* hexagonal TiB2, -0.75% strain applied along the [11-20] axis: GGA-PBEsol (remark: without LO-TO splitting) highest zone-center phonon 924 cm-1
* Cs3KF4 (R3m): SevenNet-l3i5 (machine-learned potential) (remark: without LO-TO splitting) highest zone-center phonon 148 cm-1
* CMo2 (P-3m1): MACE-MPA-0 (machine-learned potential) (remark: without LO-TO splitting) highest zone-center phonon 463 cm-1
* Rh2CoAl3 (P4/mmm): HSE06 hybrid DFT (remark: without LO-TO splitting) highest zone-center phonon 398 cm-1
* LaPd2Ga (R-3m): HISS (remark: without LO-TO splitting) highest zone-center phonon 185 cm-1
* Co6IrGe4 (P3m1): GGA-PBEsol (remark: without LO-TO splitting) highest zone-center phonon 310 cm-1
* Cs5Ta2Nb3O10F10 (Cm): r2SCAN meta-GGA (remark: without LO-TO splitting) highest zone-center phonon 949 cm-1
* Ca2NiPtGa (Imm2), external pressure of 6 GPa: r2SCAN meta-GGA (remark: without LO-TO splitting) highest zone-center phonon 255 cm-1
* La2ZrScGe2 (Immm): PET-OMAD-S (machine-learned potential) (remark: without LO-TO splitting) highest zone-center phonon 232 cm-1
* SrLa2WO7 (P21/c): r2SCAN meta-GGA (remark: without LO-TO splitting) highest zone-center phonon 794 cm-1
* Mg2In3CrS8 (R-3m): r2SCAN meta-GGA (remark: without LO-TO splitting) highest zone-center phonon 368 cm-1
* LuAg2 (I4/mmm): r2SCAN meta-GGA (remark: without LO-TO splitting) highest zone-center phonon 138 cm-1